First-principles data

Crystal & Space group & Theory & HSE06 birefringence & Refractive index from the HSE06 hybrid functional \\
\hline
CSe2 & I-42d & HSE06, on the structure from r²SCAN+rVV10, of the electrons alone, at long wavelengths & 0.058 & 2.736 \\